Computed values

Crystal, Space group, System, Method, Remark, Result
antiperovskite BiSr3N, -, -, r²SCAN, -, calculated density 5.66 g/cm³; energy relative to competing phases -167 meV/atom; cohesive energy (E_coh) 3.56 eV/atom
Al2Te5, No. 12, "2D slab, 3 layers", HSE06+D3, -, surface ionization potential 5.2 eV
a-Si0.77Zr0.23O2, -, -, r²SCAN+rVV10, a learned potential made the glass; this method failed its lab check; its conductivities tend to be low, AF thermal conductivity at 600 K 0.923 W m-1 K-1
PaMnF6, No. 148, -, r²SCAN+U, -, volume 19 Å^3/atom
Al8AgY2, No. 123, -, r²SCAN, -, density of states at the Fermi energy 0.34 per eV per atom
V12W2SiGe, Fm-3, -, vdW-DF2, -, DOS within ~0.4 eV of EF 1.087 states/eV per atom
Sr6Pb2SO, Fm-3m, -, SOGGA11, -, average electron effective mass 0.13 m_e
Ti6Ca2O11N2, No. 8, -, r²SCAN, -, volume 12 Å^3/atom
Hf2ScB6, No. 191, -, r²SCAN, -, Fermi-level DOS projected onto Sc 3d orbitals (per eV per Sc atom) 0.35; Fermi-level DOS projected onto Hf 5d orbitals (per eV per Hf atom) 0.32; Fermi-level DOS projected onto B 2p orbitals (per eV per B atom) 0.061
ordered K0.4Li0.6I, No. 12, "neutral Li vacancy (4-fold site), 30-atom cell, from the pure elements", GGA-PBEsol, -, E_f 3.4 eV
RbKCaH4, I4mm, -, r²SCAN, -, E_f -0.4 eV/atom
Ga4Ni13Sc6, No. 229, -, r²SCAN, -, ε2 at 3 eV excluding the intraband (Drude) term 13; ε2 at 5 eV excluding the intraband (Drude) term 6.8